{"formula": "Ta2VMnCo2", "sg": "C2/m", "xc": "PBEsol+SOC", "remark": "another spin order may be lower", "total magnetic moment [μB/formula unit]": 1.36}
{"formula": "triclinic CaGe2O5", "xc": "PBE", "total magnetic moment [μB/formula unit]": 0.00}
{"formula": "LiBe2GaS4", "sg": "Pc", "xc": "PBE", "total magnetic moment [μB/formula unit]": 0.00}
{"formula": "CsNi12CuZn9Sb2", "sg": "P4/mmm", "xc": "r2SCAN", "total magnetic moment [μB/formula unit]": 0.00}
{"formula": "K4Co7O16", "sg": "P21", "xc": "r2SCAN", "remark": "doubtful: two programs disagree under PBEsol; another spin order may be lower", "total magnetic moment [μB/formula unit]": 11.00}
{"formula": "RuZn5", "sg": "Immm", "xc": "PBEsol", "total magnetic moment [μB/formula unit]": 0.00}
{"formula": "K2NaScO3", "sg": "Cmme", "xc": "r2SCAN", "total magnetic moment [μB/formula unit]": 0.00}
{"formula": "CrNi2Al", "sg": "Pm-3m", "xc": "MS-PBEl", "remark": "not the ground state", "total magnetic moment [μB/formula unit]": 3.06}
{"formula": "Sr2GeP4", "sg": "P-4c2", "xc": "r2SCAN", "total magnetic moment [μB/formula unit]": 0.00}
{"formula": "rocksalt YAs", "xc": "r2SCAN", "total magnetic moment [μB/formula unit]": 0.00}
{"formula": "CoPt3Ni4", "sg": "C2/m", "xc": "HSEsol", "total magnetic moment [μB/formula unit]": 6.56}
{"formula": "MgCoGe", "sg": "Imma", "xc": "r2SCAN", "total magnetic moment [μB/formula unit]": 0.92}
{"formula": "KNa2PuO5", "sg": "Immm", "xc": "r2SCAN+U", "total magnetic moment [μB/formula unit]": 0.00}
{"formula": "Cs2OsCl2F4", "sg": "Fmmm", "xc": "r2SCAN+rVV10", "total magnetic moment [μB/formula unit]": 0.00}
{"formula": "Ti2MoRh", "sg": "Fm-3m", "xc": "r2SCAN", "total magnetic moment [μB/formula unit]": 0.00}
{"formula": "Mg2Hg", "sg": "Pnma", "xc": "r2SCAN", "total magnetic moment [μB/formula unit]": 0.00}